DFT results

SevenNet-l3i5 (machine-learned potential) run on AlNbO4 in P21212 finished: volume = 10.6 Å³ per atom
r²SCAN run on Sc₂PdGa₂ in P4/mbm finished: unscreened plasma energy of free electrons = 3.46 eV, least unscreened plasma energy over polarisations = 2.67 eV, lowest plasmon = 14.08 eV, sunlight absorbed by an opaque piece = 45 %, daylight through a 10 nm film = 24 %, width of hyperbolic range = 0.00 eV
r²SCAN run on rubidium calcium carbonate fluoride in P6̄2m finished: electron mass (in the ab plane) = 0.62 m_e, electron mass (along c) = 0.58 m_e
r2SCAN with HSE06 band edges run on Mg/AlGaN₂(0001) metal-semiconductor junction (remark: this method failed its lab check) finished: electron barrier = 0.52 eV, hole barrier = 3.67 eV
r²SCAN run on MgRhSn in F-43m finished: states at the Fermi level = 0.54 per eV per atom
r2SCAN+DMFT at 600 K with a fixed double counting, paramagnetic run on Mn2GaC in R-3m, double counting: fixed, bands: r2scan, kelvin: 600 finished: paramagnet's gap by DMFT = 0.0 eV, paramagnet's largest lasting local moment along one axis by DMFT = 1.50 μB, largest instantaneous local moment along one axis by DMFT = 2.37 μB
r²SCAN run on Y₄Ni₃Ru in P4/mmm finished: width of hyperbolic range = 0.00 eV, mean interband ε2 from 800 to 2500 nm = 33
PBEsol run on YAgOS in R3̄m, lattice parameters set to YAgOSe values finished: lowest optical phonon at the zone centre (negative if imaginary) = 63.92 cm⁻¹